According to r2SCAN, Sr8Ti7GeO24 (Pm-3m) has a total magnetic moment of 0.00 μB per formula unit.
According to r²SCAN+rVV10, VBa<sub>2</sub>N<sub>3</sub> (Cmce) has a total magnetic moment of 0.00 μB per formula unit.